First-principles data

W₃O₃I₅ (P2₁/c, #14), without spin polarization; r²SCAN+rVV10; atomic volume: 28.0 Å³ per atom
Ni5LiP (P4/mmm), +4.5% uniaxial strain along [110]; PET-OMat-S (machine-learned potential); atomic volume: 11.4 Å³ per atom